DFT results

Task: estimate the r²SCAN result for Re on BeTe(110).
Answer: energy per unit interface area 1.92 J m-2

Q: What does r²SCAN give for CaSi on Si(111)?
A: The energy per unit interface area is 0.702 J m-2.

Task: estimate the r²SCAN result for Ge(111) contacted by Pb.
Answer: energy per unit interface area 0.45 J m-2

Task: estimate the r²SCAN result for AlGaN₂(000-1) contacted by ScPd₃.
Answer: energy per unit interface area 1.25 J m-2